Q: What does DFT (r2SCAN) give for tetragonal HfVAu4 (P4/mmm, #123)?
A: The magnitude of m_s(V) with SOC is 2.24 μ_B.

Q: What does DFT (r2SCAN) give for orthorhombic TaW2MnB4 (Pmm2, #25)?
A: The magnitude of m_s(Mn) with SOC is 2.66 μ_B and the net spin moment with SOC is 2.76 μB per formula unit.

Q: What does r²SCAN+rVV10 give for rhombohedral Tl4La3CeSe8 (R-3m, #166)?
A: The magnitude of m_s(Ce) with SOC is 1.00 μ_B and the net spin moment with SOC is 0.99 μB per formula unit.

Task: estimate the r²SCAN+U result for trigonal Tl3Mg2CoF9 (P-3m1, #164).
Answer: magnitude of m_s(Co) with SOC 2.67 μ_B

Q: What does r²SCAN+U give for Ca2BiMnO6 (Cmc21)?
A: The magnitude of m_s(Mn) with SOC is 1.57 μ_B and the net spin moment with SOC is 2.00 μB per formula unit.

Q: What does DFT (r2SCAN) give for triclinic AgCuHg2F8 (P-1, #2)?
A: The magnitude of m_s(Ag) with SOC is 0.54 μ_B and the magnitude of m_s(Cu) with SOC is 0.71 μ_B.

Q: What does DFT (r2SCAN) give for orthorhombic ScZr2Pt (Immm, #71)?
A: The magnitude of m_s(Zr) with SOC is 0.21 μ_B.

Q: What does DFT (r2SCAN) give for rhombohedral HgCd2NpO6 (R3, #146)?
A: The magnitude of m_s(Np) with SOC is 0.98 μ_B.

Q: What does r²SCAN+rVV10 give for monoclinic TlNpSe2Cl (P21/m, #11)?
A: The magnitude of m_s(Np) with SOC is 2.76 μ_B.

Task: estimate the DFT (r2SCAN) result for cubic Ba2HfVS6 (Fm-3m, #225).
Answer: magnitude of m_s(V) with SOC 1.18 μ_B and net spin moment with SOC 1.02 μB per formula unit

Q: What does r²SCAN+rVV10 give for monoclinic CrSnS2 (Cm, #8)?
A: The magnitude of m_s(Cr) with SOC is 2.64 μ_B.

Q: What does DFT (r2SCAN) give for cubic Ba2AgTaO6 (Fm-3m, #225)?
A: The magnitude of m_s(Ag) with SOC is 0.64 μ_B.

Q: What does DFT (r2SCAN) give for cubic Cs2KAuF6 (Fm-3m, #225)?
A: The magnitude of m_s(Au) with SOC is 1.00 μ_B.

Q: What does r²SCAN+U give for RbUBr4 (C2/c)?
A: The magnitude of m_s(U) with SOC is 2.60 μ_B and the net spin moment with SOC is 2.91 μB per formula unit.

Task: estimate the r²SCAN+U result for orthorhombic SrCmVO4 (Aem2, #39).
Answer: size of the spin moment μ_S per curium atom with spin-orbit interaction included 6.13 μ_B, magnitude of m_s(V) with SOC 1.46 μ_B and net spin moment with SOC 4.83 μB per formula unit

Q: What does r²SCAN+rVV10 give for monoclinic SnVSe4 (C2/m, #12)?
A: The magnitude of m_s(V) with SOC is 1.44 μ_B.